At the r2SCAN + spin-orbit coupling level, conduction electrons in Mg3TeSe2 (Cc, #9) shows a Seebeck coefficient at 900 K and a carrier concentration of 1e+18 cm⁻³ of -472 uV/K, a Seebeck coefficient at 900 K and a carrier concentration of 1e+19 cm⁻³ of -283 uV/K and a Seebeck coefficient at 900 K and a carrier concentration of 1e+20 cm⁻³ of -154 uV/K.
At the r2SCAN + spin-orbit coupling level, conduction electrons in Ca5SnS6 (C2/m, #12) shows a Seebeck coefficient at 900 K and a carrier concentration of 1e+18 cm⁻³ of -651 uV/K, a Seebeck coefficient at 900 K and a carrier concentration of 1e+19 cm⁻³ of -453 uV/K, a Seebeck coefficient at 900 K and a carrier concentration of 1e+20 cm⁻³ of -259 uV/K and a Seebeck coefficient at 900 K and a carrier concentration of 1e+21 cm⁻³ of -89 uV/K.